DFT results

We ran revTPSS on hcp thulium and found that its cell volume V is 58.30 Å³ and its number of atoms in the cell is 2. We ran DFT (PBEsol) on Zr₂NaN₃ (No. 164) and found that its cell volume V is 76.35 Å³ and its number of atoms in the cell is 6. When Mo₂S₃Se (No. 25) is calculated with PBE+D3(BJ), the cell volume V (12 atoms) is 214.5 Å³. When Mg2AgCl5 (Cmcm) is calculated with DFT (r2SCAN), the cell volume V is 730.3 Å³ and the number of formula units Z is 4.